Calculated properties

TaFeCoPt in Pmmm was studied in r2SCAN, where its electric field gradient Vzz at Co equals 0.59 ×10²¹ V/m², its size of the Co NMR quadrupolar coupling CQ equals 6.04 MHz and its highest Co NQR frequency equals 1.26 MHz.

Within r2SCAN, Rh2PdGa2 in P4/mbm is found to have an electric field gradient Vzz at Rh of -1.94 ×10²¹ V/m², an EFG asymmetry parameter η at the Rh site of 0.75, an electric field gradient Vzz at Pd of -4.47 ×10²¹ V/m², an EFG asymmetry parameter η at the Pd site of 0.00, a size of the Pd NMR quadrupolar coupling CQ of 71.3 MHz and a highest Pd NQR frequency of 21.4 MHz.

Within r2SCAN+rVV10, Fr3Ca2Cl7 in I4/mmm is found to have an electric field gradient Vzz at Ca of -0.31 ×10²¹ V/m², an EFG asymmetry parameter η at the Ca site of 0.00, a size of the Ca NMR quadrupolar coupling CQ of 0.307 MHz and a highest Ca NQR frequency of 0.066 MHz.

Rb2Ac2HfSe6 in C2/m was studied in r2SCAN+rVV10, where its electric field gradient Vzz at Rb equals -3.55 ×10²¹ V/m², its EFG asymmetry parameter η at the Rb site equals 0.33, its size of the Rb NMR quadrupolar coupling CQ equals 11.5 MHz, its highest Rb NQR frequency equals 5.83 MHz, its electric field gradient Vzz at Ac equals 13.9 ×10²¹ V/m² and its EFG asymmetry parameter η at the Ac site equals 0.10.